We ran r2SCAN meta-GGA on LaBiGa2O6 (Cmc21) and found that its magnetic moment per formula unit is 0.00 μB.